ensemble Monte Carlo (on r2SCAN's valleys corrected by HSE06) predicts that NaMgAs (P4/nmm, No. 129) has a drift velocity of electrons at 100 kV/cm and 600 K of 0.68 10⁷ cm/s.
r2SCAN meta-GGA predicts that TaMoPt2 (P4/mmm) has an absorption of a small sphere in water (400 to 700 nm) of 10 μm²/μm³ and an absorption of a small sphere in water (700 to 1350 nm) of 3.7 μm²/μm³.
r2SCAN meta-GGA predicts that BF3 (P21/c, No. 14) has a density of 2.06 g/cm³, an energy above competing phases of -1089 meV/atom and a cohesive energy of 5.17 eV/atom. In the lab, BF3 (phase not stated) shows a density of 1.87 g/cm³ (143 K, solid, relative density).
HSE06 hybrid DFT gives the S_N defect in ThNBr (P4/nmm, No. 129) a transition level above valence band (+1/0) of 3.60 eV and a transition level below conduction band (+1/0) of 0.03 eV.
r2SCAN meta-GGA gives NaLi2PdCl6 (P1, No. 1) a mean Bader charge (Na) of 0.88 e, a mean Bader charge (Li) of 0.92 e, a mean Bader charge (Pd) of 0.98 e and a mean Bader charge (Cl) of -0.62 e.
TASK predicts that Ba3Lu4O9 (R3) has a calculated excess of the least direct gap over the band gap in TASK of 0.08 eV.
r2SCAN+U predicts that SrMn2F6 (C2/m) has a rms displacement along one axis at 298 K (Sr) of 0.128 Å, a rms displacement along one axis at 298 K (Mn) of 0.106 Å and a rms displacement along one axis at 298 K (F) of 0.152 Å.
HLE17 predicts that SnS2 (I-42d, No. 122) has a calculated band gap of 2.36 eV. Experiment gives SnS2 (2H, P-3m1) a band gap of 2.2 eV (indirect).